Computed values

| compound | symmetry | theory | result |
|---|---|---|---|
| Ca2NiGa | R3m | r²SCAN+rVV10 | electric field gradient V_zz at Ni 2.83 ×10²¹ V/m²; asymmetry parameter of the electric field gradient at Ni 0.00; absolute value of eQV_zz/h at the nickel nucleus 11.1 MHz; frequency of the uppermost Ni NQR line 5.55 MHz; electric field gradient V_zz at Ga 9.67 ×10²¹ V/m²; asymmetry parameter of the electric field gradient at Ga 0.00 |
| Rb2Ac2PaS6 | C2/m | r²SCAN+rVV10 | electric field gradient V_zz at Rb -3.62 ×10²¹ V/m²; asymmetry parameter of the electric field gradient at Rb 0.16; absolute value of eQV_zz/h at the rubidium nucleus 11.7 MHz; frequency of the uppermost Rb NQR line 5.86 MHz; electric field gradient V_zz at Ac 20.1 ×10²¹ V/m²; asymmetry parameter of the electric field gradient at Ac 0.07 |
| NaPd2PtSi2 | Imm2 | DFT-r2SCAN | electric field gradient V_zz at Pd 3.50 ×10²¹ V/m²; asymmetry parameter of the electric field gradient at Pd 0.91; absolute value of eQV_zz/h at the palladium nucleus 55.8 MHz |
| C6H16Cl2GeN8 | C2/c | r²SCAN+rVV10 | electric field gradient V_zz at Ge -5.58 ×10²¹ V/m²; asymmetry parameter of the electric field gradient at Ge 0.16; absolute value of eQV_zz/h at the germanium nucleus 26.4 MHz; frequency of the uppermost Ge NQR line 4.40 MHz; electric field gradient V_zz at Cl 19.2 ×10²¹ V/m²; asymmetry parameter of the electric field gradient at Cl 0.05 |
| Ba2Au4InAl3 | P-4m2 | DFT-r2SCAN | electric field gradient V_zz at Ba 3.43 ×10²¹ V/m²; asymmetry parameter of the electric field gradient at Ba 0.17; absolute value of eQV_zz/h at the barium nucleus 19.6 MHz; frequency of the uppermost Ba NQR line 9.83 MHz; electric field gradient V_zz at In -1.54 ×10²¹ V/m²; asymmetry parameter of the electric field gradient at In 0.00 |
| SnVO(PO4) | P-1 | r²SCAN+U | electric field gradient V_zz at P 0.51 ×10²¹ V/m²; asymmetry parameter of the electric field gradient at P 0.67 |
| TaW2MoB4 | Pmm2 | DFT-r2SCAN | electric field gradient V_zz at Ta -1.67 ×10²¹ V/m²; asymmetry parameter of the electric field gradient at Ta 0.57; absolute value of eQV_zz/h at the tantalum nucleus 128 MHz; frequency of the uppermost Ta NQR line 26.5 MHz; electric field gradient V_zz at Mo 2.56 ×10²¹ V/m²; asymmetry parameter of the electric field gradient at Mo 0.50 |
| RaSrLuBiO6 | Pc | DFT-r2SCAN | electric field gradient V_zz at Lu 2.05 ×10²¹ V/m²; asymmetry parameter of the electric field gradient at Lu 0.18; absolute value of eQV_zz/h at the lutetium nucleus 173 MHz; frequency of the uppermost Lu NQR line 37.0 MHz; electric field gradient V_zz at Bi 2.00 ×10²¹ V/m²; asymmetry parameter of the electric field gradient at Bi 0.80 |
| Cu2MgSnS4 | I-42m | DFT-r2SCAN | electric field gradient V_zz at Cu -0.52 ×10²¹ V/m²; asymmetry parameter of the electric field gradient at Cu 0.00; absolute value of eQV_zz/h at the copper nucleus 2.75 MHz; frequency of the uppermost Cu NQR line 1.37 MHz; electric field gradient V_zz at Mg 0.21 ×10²¹ V/m²; asymmetry parameter of the electric field gradient at Mg 0.00 |
| Sc3Au2Sn | Cmmm | DFT-r2SCAN | electric field gradient V_zz at Sn -6.58 ×10²¹ V/m²; asymmetry parameter of the electric field gradient at Sn 0.92 |
| TaPd8Au2 | C2/m | DFT-r2SCAN | electric field gradient V_zz at Ta -2.00 ×10²¹ V/m²; absolute value of eQV_zz/h at the tantalum nucleus 153 MHz; frequency of the uppermost Ta NQR line 32.8 MHz |
| Sc3NTe3 | P21/c | DFT-r2SCAN | electric field gradient V_zz at N 0.51 ×10²¹ V/m²; asymmetry parameter of the electric field gradient at N 0.50; absolute value of eQV_zz/h at the nitrogen nucleus 0.253 MHz; frequency of the uppermost N NQR line 0.221 MHz |